Computed values

We ran r2SCAN meta-GGA on Y3P2S [Immm] and found that its colour CIELAB (L*) is 57, its colour CIELAB (a*) is -2, its colour CIELAB (b*) is -5 and its colour CIELAB (C*) is 6. We ran r2SCAN meta-GGA on Mg3Pt [P63cm] and found that its colour CIELAB (L*) is 84, its colour CIELAB (a*) is -1, its colour CIELAB (b*) is 0.00 and its colour CIELAB (C*) is 1.